BeSiO3 [Ibam] was studied in DFT-r2SCAN, where its self-trapped hole (STH) binding energy equals 0.63 eV and its self-trapped hole level depth equals 2.11 eV.
Within DFT-r2SCAN, CuSiAsS [R3m] is found to have a mean Cu on-site force constant of 78 N/m, a mean Si on-site force constant of 224 N/m, a mean As on-site force constant of 182 N/m and a mean S on-site force constant of 185 N/m.
Within DFT-r2SCAN, HfGa2Al8 [Immm] is found to have a volume per atom of 17.4 Å³/atom.
Within rev-vdW-DF2, Ba3Bi2TeO9 [P-3c1] is found to have a ΔHf of -2.08 eV per atom.
TmCo5P3 [Pnma] was studied in DFT-r2SCAN, where its max. spin moment in a sphere (excl. 4f moments) equals 1.39 μ_B and its min E(other magnetic orders) − min E(altermagnetic orders) equals -1.5 meV per magnetic atom.
Within DFT-r2SCAN, a neutral Sn vacancy in MgRuSn4 [I4/mcm] (tin-rich environment) is found to have an unrelaxed E_form of 1.62 eV.
Within DFT-r2SCAN, HfSi in contact with c-BN (110) is found to have an interfacial energy γ of 2.47 J m-2.
Within DFT-HSE06, GaAl3AsSb3 [P3m1] (-1.2% [0001] uniaxial strain) is found to have a calculated VBM–CBM gap of 0.27 eV.
Within DFT-r2SCAN, Ca4TeSF4 [Cmmm] (uniaxially strained by +2.4% along [010], zero transverse strain) is found to have a calculated minimum direct band gap of 3.138 eV.
Within PET-MAD-S 1.6 (machine-learned potential), MgIn2S4 [P-42m] is found to have a C44 of 26.16 GPa, a νH of 0.293, a polycrystalline longitudinal sound velocity of 4.229 km/s, a vt (polycrystal) of 2.288 km/s and a θD from elastic constants of 258.7 K.
quadruple perovskite YCu3Co4O12 was studied in r²SCAN+U, where its ΔE_hull equals 36 meV atom⁻¹ and its D_calc equals 6.58 g/cc.
Within DFT-r2SCAN, CaTi4(PO4)6 [R-3] is found to have a highest LO frequency of the IR-active modes of 1239 cm-1.
PtGa2Al8 [C2/m] was studied in DFT-r2SCAN, where its N(EF) including spin-orbit coupling equals 0.28 per eV per atom.
Within DFT-r2SCAN, Ni2MnS3 [P63/mmc] is found to have a ΔHf of -0.67 eV per atom.
α-Li3N (11-20)/orthorhombic Zn2SnO4 (001) [spinel (100)] was studied in r²SCAN+rVV10, where its work of separation per unit area equals 2.12 J m-2, its shortest nearest-neighbour distance across the interface equals 1.83 Å and its dipole-induced potential shift at the interface equals -1.79 eV.
Within DFT-r2SCAN, Cd6HgTe7 [R3m] is found to have a ΔHf of -0.51 eV per atom.